* Z-phase NbCrN: rev-vdW-DF2 cell volume 67.33 Å³, number of formula units Z 2, volume per atom 11.22 Å³
* Pd₂Ni₃In₂ (C2/m): DFT (PBEsol) unit cell volume 197.9 Å³, number of atoms in the cell 14
* CaAl₂Br₈ (C2/m): r²SCAN+rVV10 unit-cell volume (22 atoms) 725.1 Å³, volume per atom 32.96 Å³
* Sr2Sn (Pnma): DFT (r2SCAN) conventional cell volume (Z = 4) 459.6 Å³
* In₂Ga₃AlNP₅ (Cm): DFT (r2SCAN) volume of the conventional unit cell 486.1 Å³, number of atoms in the cell 24
* Li₇SbO₆ (R3): DFT (r2SCAN) unit cell volume (hexagonal axes) 383.5 Å³, number of atoms in the cell 42, volume per atom 9.130 Å³
* In₄GaP₂Sb₃ (Cm): PET-OMAD-S (machine-learned potential) unit cell volume 586.6 Å³, number of formula units Z 2
* Ga2TeS4 (C2/m): rVV10 unit-cell volume 339.4 Å³, number of atoms in the cell 14, volume per atom 24.24 Å³
* ZnAl₂GeN₄ (Pmn2₁): DFT (r2SCAN) volume of the unit cell (Z = 2) 174.2 Å³
* ordered Zn₀.₅Hg₀.₅Se₀.₅Te₀.₅ (P3m1): Stillinger-Weber (force field) unit cell volume (12 atoms) 335.7 Å³
* ordered Sn₀.₅Si₀.₅Pb (P3m1): DFT (LDA) volume of the unit cell (4 atoms) 129.2 Å³
* NaInSnTe₄ (I4̄): DFT (r2SCAN) cell volume V (14 atoms) 545.3 Å³, volume per atom 38.95 Å³
* kagome-staircase nickel orthovanadate: DFT (r2SCAN) unit cell volume 547.6 Å³, number of formula units Z 4
* Co₃Pd₃Ni (R3m): PET-OMat-S (machine-learned potential) cell volume V (hexagonal axes) 272.2 Å³, number of atoms in the cell 21
* CaCu₂O₃ (Pmmn): DFT (PBE) unit cell volume 153.7 Å³, number of formula units Z 2
* Sr₂RuBiO₆ (P4/mmm): SevenNet-l3i5 (machine-learned potential) unit cell volume 146.8 Å³, number of atoms in the cell 10
* Sr₂Au₂Bi (P4/mbm): r²SCAN+SOC conventional cell volume (Z = 2) 286.6 Å³
* In3AlAs3P (P3m1): PET-OMAD-S (machine-learned potential) unit-cell volume 209.1 Å³, number of formula units Z 1
* Pb₂HgSnTeSe₃ (Pm): DFT (r2SCAN) cell volume V (Z = 1) 234.6 Å³
* Ni₃GeS₄ (Amm2): PET-OMat-S (machine-learned potential) unit-cell volume 273.0 Å³, number of formula units Z 2
* GaAlP₂ (P4̄m2): DFT (PBE) conventional cell volume 84.47 Å³, number of formula units Z 1
* Ti₂NbCoIr₂Al₆ (Amm2): SevenNet-l3i5 (machine-learned potential) (remark: doubtful: it relaxed to a cell whose proportions differ from the given one's by over 8%) unit cell volume (Z = 2) 355.7 Å³, volume per atom 14.82 Å³
* K₃Ti₈O₈N₄ (P3̄m1): DFT (r2SCAN) cell volume (Z = 1) 276.0 Å³
* marcasite FeTe2 (Pnnm): DFT (PBE) conventional cell volume (6 atoms) 128.2 Å³
* Ta3TiRh4Cu16 (P-43m): DFT (PBEsol) volume of the unit cell 300.7 Å³, number of atoms in the cell 24, volume per atom 12.53 Å³
* Li2GeBr4 (I4/mmm): DFT (r2SCAN) unit cell volume (14 atoms) 411.4 Å³
* Ti3Fe2Sn3 (P-62m): DFT (r2SCAN) volume of the conventional unit cell (Z = 1) 137.4 Å³
* Rb₂B₂Se₇ (C2/c): DFT (r2SCAN) volume of the unit cell (44 atoms) 1272 Å³
* SrZn₃O₄ (Pm3̄m): DFT (r2SCAN) cell volume 94.83 Å³, number of atoms in the cell 8
* K2MgPbTe4 (I-42m): B3PW91 cell volume (16 atoms) 575.2 Å³
* NbV₃O₁₀ (I4/mmm): r²SCAN+rVV10 conventional cell volume (112 atoms) 1370 Å³
* ordered GaAs₀.₇₅Sb₀.₂₅ (Amm2): DFT (LDA) unit cell volume 375.8 Å³, number of atoms in the cell 16